Simulation summary

crystal  symmetry  method  remark  net magnetization [μ_B/atom]
S₄SiSn₂  P2₁/c  r2SCAN+rVV10  -  0.0
HMnTi  P4/nmm  r2SCAN meta-GGA  -  0.0
Au₄CoRu₄  I4/mmm  r2SCAN meta-GGA  doubtful: the run may have ended in a false, metastable or unconverged electronic or spin state  0.4
GaInS₄Zn  I4̄  r2SCAN+rVV10  -  0.0
Ba₂LaO₆Rh  Fm3̄m  r2SCAN meta-GGA  -  0.2
CaIO₆Sc  P3̄1c  r2SCAN meta-GGA  -  0.0
Bi₂FInO₄  C2/m  HSE06 hybrid DFT  -  0.0
CoF₂O₃W  Cmcm  PBE+U  -  0.0
Cl₂F₂V  P2/c  LDA+U  -  0.2
RuCo3Ni2  P3m1  r2SCAN meta-GGA  -  1.2
orthorhombic BaH₂  -  r2SCAN meta-GGA  -  0.0
Rb3K3BaHfNb6O21  P1  r2SCAN meta-GGA  -  0.0